r2SCAN gives Mg2BiN (space group P63/mmc) a volume per atom of 17.6 Å3/atom.
HSE06 predicts that O9Ta2Th2 (space group C2221) has a computed band gap of 4.95 eV.
r2SCAN predicts that Sc2SeS (space group R3m) has an electric field gradient (EFG) Vzz at selenium nuclei of 2.65 ×10²¹ V/m², an electric field gradient asymmetry η at the selenium nucleus of 0.00, an electric field gradient (EFG) Vzz at sulfur nuclei of -0.95 ×10²¹ V/m², an electric field gradient asymmetry η at the sulfur nucleus of 0.00, a S quadrupolar coupling constant CQ (absolute value) of 1.59 MHz and a highest S NQR frequency of 0.793 MHz.
r2SCAN gives the O 1s core level of Cu2OTi4 (space group Fd-3m) (reference: IrO2, in space group 136) a binding energy relative to the Fermi level of 531.97 eV, a ΔBE of 1.97 eV, an initial-state contribution to the core-level shift of 1.39 eV and a core-hole screening contribution to the binding energy shift of 0.58 eV.